Simulation summary

With DFT (r2SCAN), we obtain for Mg2Pd2In (Fdd2) an energy above the convex hull of 95 meV per atom, a crystal binding energy relative to isolated atoms of 3.32 eV atom⁻¹, an electronic DOS g(EF) of 0.35 per eV per atom, an unrenormalised electronic heat capacity coefficient of 4.15 mJ/(mol K²) and a density of 6.97 g/cm3.

With DFT (r2SCAN), we obtain for SrIrGa2 (Cmcm) an energy above the convex hull of 28 meV per atom, a crystal binding energy relative to isolated atoms of 4.27 eV atom⁻¹, an electronic DOS g(EF) of 0.48 per eV per atom, an unrenormalised electronic heat capacity coefficient of 4.52 mJ/(mol K²), a density of 8.11 g/cm3 and an E_form (SOC) of -0.610 eV atom⁻¹.

Calculations on ZrTi3N4 (Cmmm) with r2SCAN, quasi-harmonic to first order, at constant pressure, with the electrons' part, if any yield a heat capacity at constant pressure at 300 K (r2SCAN) of 156.0 J/(mol K).

With r2SCAN+rVV10, we obtain for La4SnPS2 (P2/m) an energy above the convex hull of 75 meV per atom, a crystal binding energy relative to isolated atoms of 5.64 eV atom⁻¹, an electronic DOS g(EF) of 0.35 per eV per atom, an unrenormalised electronic heat capacity coefficient of 6.72 mJ/(mol K²), a density of 5.61 g/cm3 and an E_form (SOC) of -1.885 eV atom⁻¹.

Calculations on Ni5GeAs2 (Immm) with DFT (r2SCAN) yield an energy above the convex hull of 58 meV per atom, a crystal binding energy relative to isolated atoms of 4.34 eV atom⁻¹, an electronic DOS g(EF) of 0.63 per eV per atom, an unrenormalised electronic heat capacity coefficient of 11.84 mJ/(mol K²) and a density of 8.49 g/cm3.

Measurements on NbN (cubic, Fm-3m) at ambient pressure find a linear thermal expansion coefficient of 10.1 10⁻⁶/K (293 to 1273 K). Measurements on NbN (fcc, Fm-3m) at ambient pressure find a linear thermal expansion coefficient of 10.1 10⁻⁶/K. Measurements on NbN (phase not stated) at ambient pressure find a linear thermal expansion coefficient of 10.1 10⁻⁶/K (293 to 543 K) and a heat capacity of 38.99 J/(mol K) (298.15 K). Calculations on WC-type NbN (at 2.5 GPa) with PET-OMAD-S (machine-learned potential) yield a lowest zone-center optical phonon frequency (negative if imaginary) of 512.8 1/cm, an αV/3 (300 K) of 5.365 ×10⁻⁶ K⁻¹, a linear thermal expansion coefficient perpendicular to the c axis at 300 K of 6.219 ×10⁻⁶ K⁻¹, a linear expansion coefficient α∥c at 300 K of 3.656 ×10⁻⁶ K⁻¹, a mean Gruneisen parameter ⟨γ⟩ (300 K) of 1.675 and a heat capacity at 300 K under constant pressure of 37.62 J/(mol K).

With PBEsol+DMFT, we obtain for PdSnBi2 (Cmmm) a Sommerfeld constant of 5.708 mJ/(mol K²).

With PBEsol+DMFT, we obtain for CuW3 (Immm) a Sommerfeld constant of 6.224 mJ/(mol K²).